Simulation summary

monoclinic RbNdP4O12 in C2/c was studied in DFT-HSE06 (remark: 4f levels left out), where its calculated least direct gap equals 7.41 eV.

Within DFT-HSE06, monoclinic LiEuSiO4 in P2_1/c is found to have a calculated least direct gap of 3.64 eV.